Calculated properties

1. VNiGa (space group I4mm), (110) surface, 7.5 Å film: PBEsol+DMFT electronic specific-heat coefficient γ 12.918 mJ/(mol K²)